## Rb2PtC2 in P-3m1
DFT (r2SCAN) results
phonon contribution to the entropy (T = 50 K): 39.5 J/(mol K)
phonon contribution to the entropy (T = 100 K): 84.0 J/(mol K)
phonon contribution to the entropy (T = 200 K): 142.0 J/(mol K)
phonon contribution to the entropy (T = 298 K): 181.5 J/(mol K)
phonon contribution to the entropy (T = 600 K): 258.5 J/(mol K)
phonon contribution to the entropy (T = 1000 K): 318.5 J/(mol K)

## CsCdAuS2 in Cmme
r2SCAN+rVV10 results
phonon contribution to the entropy (T = 50 K): 53.0 J/(mol K)
phonon contribution to the entropy (T = 100 K): 105.0 J/(mol K)
phonon contribution to the entropy (T = 200 K): 175.0 J/(mol K)
phonon contribution to the entropy (T = 298 K): 221.0 J/(mol K)
phonon contribution to the entropy (T = 600 K): 305.5 J/(mol K)
phonon contribution to the entropy (T = 1000 K): 368.5 J/(mol K)

## Sr5B4TeO14 in P4/mnc
DFT (r2SCAN) results
phonon contribution to the entropy (T = 50 K): 53 J/(mol K)
phonon contribution to the entropy (T = 100 K): 151 J/(mol K)
phonon contribution to the entropy (T = 200 K): 334 J/(mol K)
phonon contribution to the entropy (T = 298 K): 482 J/(mol K)
phonon contribution to the entropy (T = 600 K): 811 J/(mol K)
phonon contribution to the entropy (T = 1000 K): 1090 J/(mol K)

## CuCd2GaTe4 in I-42m
r2SCAN+rVV10 results
phonon contribution to the entropy (T = 50 K): 68.0 J/(mol K)
phonon contribution to the entropy (T = 100 K): 155.2 J/(mol K)
phonon contribution to the entropy (T = 200 K): 275.2 J/(mol K)
phonon contribution to the entropy (T = 298 K): 351.2 J/(mol K)
phonon contribution to the entropy (T = 600 K): 488.0 J/(mol K)
phonon contribution to the entropy (T = 1000 K): 589.6 J/(mol K)

## beta-CdUO4
DFT (r2SCAN) results
phonon contribution to the entropy (T = 50 K): 14.4 J/(mol K)
phonon contribution to the entropy (T = 100 K): 44.4 J/(mol K)
phonon contribution to the entropy (T = 200 K): 101.4 J/(mol K)
phonon contribution to the entropy (T = 298 K): 146.4 J/(mol K)
phonon contribution to the entropy (T = 600 K): 239.4 J/(mol K)
phonon contribution to the entropy (T = 1000 K): 313.2 J/(mol K)

## BaSrMg2Si2 in P4mm
DFT (r2SCAN) results
phonon contribution to the entropy (T = 50 K): 21.6 J/(mol K)
phonon contribution to the entropy (T = 100 K): 67.2 J/(mol K)
phonon contribution to the entropy (T = 200 K): 145.2 J/(mol K)
phonon contribution to the entropy (T = 298 K): 199.2 J/(mol K)
phonon contribution to the entropy (T = 600 K): 300.6 J/(mol K)
phonon contribution to the entropy (T = 1000 K): 376.2 J/(mol K)

## X2-Er2SiO5
DFT (r2SCAN) results
phonon contribution to the entropy (T = 50 K): 12.0 J/(mol K)
phonon contribution to the entropy (T = 100 K): 42.4 J/(mol K)
phonon contribution to the entropy (T = 200 K): 103.2 J/(mol K)
phonon contribution to the entropy (T = 298 K): 154.4 J/(mol K)
phonon contribution to the entropy (T = 600 K): 269.6 J/(mol K)
phonon contribution to the entropy (T = 1000 K): 364.8 J/(mol K)

## BiP4O12 in C2/c
DFT (r2SCAN) results
phonon contribution to the entropy (T = 50 K): 24 J/(mol K)
phonon contribution to the entropy (T = 100 K): 76 J/(mol K)
phonon contribution to the entropy (T = 200 K): 185 J/(mol K)
phonon contribution to the entropy (T = 298 K): 280 J/(mol K)
phonon contribution to the entropy (T = 600 K): 505 J/(mol K)
phonon contribution to the entropy (T = 1000 K): 700 J/(mol K)